With DFT-r2SCAN, we obtain for Ba$_{6}$PdAg$_{2}$ (P2$_{1}$/c, monoclinic) an energy above hull of 14 meV/atom, a cohesive energy of 2.71 eV/atom and a density of 4.61 g/cm³.
With r2SCAN+rVV10, we obtain for non-crystalline Ta$_{0.72}$Si$_{0.28}$O$_{2.36}$ (remark: a learned potential made the glass) an electronic dielectric constant of 3.57 and a static dielectric constant of 12.8.
Calculations on KGaH$_{2}$ (Pnma, orthorhombic) with DFT-r2SCAN yield an energy above hull of 0.0 meV/atom, a cohesive energy of 2.40 eV/atom and a density of 2.59 g/cm³.
Calculations on CdIn2GeN4 (I-42m) with DFT-r2SCAN yield a vibrational free energy (50 K) of 66 meV/atom, a vibrational free energy (100 K) of 64 meV/atom, a vibrational free energy (200 K) of 53 meV/atom, a vibrational free energy (298 K) of 35 meV/atom, a vibrational free energy (600 K) of -57 meV/atom and a vibrational free energy (1000 K) of -235 meV/atom.
With DFT-r2SCAN, we obtain for NbRuCuSn (F-43m) a mean Bader charge (Nb) of 1.11 e, a mean Bader charge (Ru) of -1.11 e, a mean Bader charge (Cu) of -0.15 e and a mean Bader charge (Sn) of 0.15 e.
With DFT-r2SCAN, we obtain for Sr5V3O12F (P63/m) a bulk over shear modulus of 2.22, a longitudinal sound speed of 5.43 km/s, a transverse sound speed of 2.88 km/s, a mean sound speed of 3.22 km/s, a Debye temperature of 386 K and a minimum lattice thermal conductivity of 1.0 W/(m K).
Calculations on Ta$_{5}$Ru$_{6}$Al (Immm, orthorhombic) with DFT-r2SCAN yield a plasma frequency of 3.35 eV, a rms Fermi velocity of 3.22 ×10⁵ m/s, a resistivity times mean free path of 15.4 ×10⁻¹⁶ Ω m², a lowest plasma frequency of 2.76 eV, a highest plasma frequency of 4.25 eV and a resistivity times mean free path along best axis of 9.31 ×10⁻¹⁶ Ω m².
With PET-OMat-S (machine-learned potential), we obtain for TiCr$_{5}$ (C2/m, monoclinic) a lowest optical phonon at the zone centre (negative if imaginary) of 201.4 cm⁻¹.
Calculations on Ni$_{7}$GaSb$_{2}$ (I4/mmm, tetragonal) with DFT-r2SCAN yield an electrons per atom (filled shells, Sb 5s) of 1.6, a band centre from the Fermi level (filled shells, Sb 5s) of -10.35 eV, an electrons per atom (filled shells, Sb 5p) of 3.6 and a band centre from the Fermi level (filled shells, Sb 5p) of -4.23 eV.
With DFT-r2SCAN, we obtain for Zn$_{2}$AuScO$_{4}$ (P-3m1, trigonal) a formation energy of -2.03 eV per atom.
With r2SCAN, against HSE06's band edges, we obtain for Ag$_{\mathrm{i}}$ in indium pyrosilicate (C2/m, monoclinic) a defect's deepest level, from the nearer band edge of 0.79 eV.
With r2SCANh, we obtain for lanthanum diarsenide (P2$_{1}$/c, monoclinic) a calculated smallest direct gap of 1.275 eV.
Calculations on Ca$_{2}$AuSi$_{3}$ (Fmmm, orthorhombic) with DFT-r2SCAN (remark: metallic, and in good metals electrons carry most of the heat) yield a bulk over shear modulus of 1.40, a longitudinal sound speed of 5.63 km/s, a transverse sound speed of 3.40 km/s, a mean sound speed of 3.76 km/s, a Debye temperature of 404 K and a minimum lattice thermal conductivity of 0.90 W/(m K).
With r2SCAN+rVV10, we obtain for Cs$_{2}$SnIBrCl$_{2}$ (I4mm, tetragonal) a mean Bader charge (Cs) of 0.86 e, a mean Bader charge (Sn) of 1.24 e, a mean Bader charge (I) of -0.72 e, a mean Bader charge (Br) of -0.74 e and a mean Bader charge (Cl) of -0.75 e.
With r2SCAN+rVV10 shifted to the HSE06 gap, we obtain for BaSnS$_{2}$ (Pnma, orthorhombic) a calculated onset above band gap of 0.14 eV, an onset of direct absorption at 10 per μm of 2.63 eV, a direct absorption at 589 nm of 1.8 per μm and an efficiency of an ideal solar cell 0.5 μm thick by direct absorption of 20.0 %.
With r2SCAN+U+rVV10, we obtain for C$_{4}$H$_{8}$O$_{8}$V (Aea2, orthorhombic) a magnetisation of 0.059 T.
Calculations on the (100) surface plane of inverse perovskite Ti$_{3}$InN with DFT-r2SCAN yield an adsorption energy of whole NH3 in r2SCAN of -0.89 eV.
With DFT-PBEsol, we obtain for LiSbSe$_{2}$ (R-3m, rhombohedral) a hole mass (harmonic mean over directions) of 0.660 m_e, a shear modulus (Hill average) of 26.49 GPa, a Young's modulus (Hill average) of 66.05 GPa, an elastic constant C11 of 90.43 GPa and an elastic constant C12 of 27.02 GPa.
Calculations on vanadium at the Si position complexed with Cl at the C position in 4H-carborundum (P6$_{3}$mc, hexagonal) with DFT-HSE06 yield a net spin moment (charge +3) of 1 μB, a net spin moment (charge +2) of 2 μB and a net spin moment (charge -1) of 3 μB.
Calculations on CsTmZnSe$_{3}$ (Cmcm, orthorhombic) with r2SCAN+rVV10 yield an elastic constant (C11) of 75.2 GPa, an elastic constant (C12) of 16.6 GPa, an elastic constant (C13) of 12.4 GPa, an elastic constant (C22) of 40.6 GPa, an elastic constant (C23) of 12.6 GPa and an elastic constant (C33) of 91.8 GPa.
With DFT-r2SCAN, we obtain for LaPtAl (C2/m, monoclinic) an elastic Debye temperature of 229.2 K.
With GW (G₀W₀@PBE), we obtain for ordered Ga$_{0.5}$Al$_{0.5}$As (P-4m2, tetragonal) a calculated band gap of 1.77 eV.
Calculations on Rb$_{2}$TlKH$_{4}$ (Cmmm, orthorhombic) with HSE06+BSE yield a binding energy of the lowest direct exciton of 0.753 eV.
With r2SCAN+SOC, we obtain for MnPtZn$_{2}$ (Pmmn, orthorhombic) a magnetic anisotropy constant of 1.22 MJ/m³ and a magnetic anisotropy energy of 0.43 meV per magnetic atom.